compound, space group, theory, result
CdMn2SnO6, R3, BLYP, total spin moment 7.94 μB/formula unit
LuTaO4, I41/a, r2SCAN+U, net moment 0.00 μB/formula unit